formula & symmetry & functional & mean Cu–neighbor distance (4 nearest neighbors) [Å] & mean Ag–neighbor distance (4 nearest neighbors) [Å] \\
\hline
Ag$_{3}$CuP$_{4}$Se$_{4}$ & Pm & DFT (r2SCAN) & 2.380 & 2.607 \\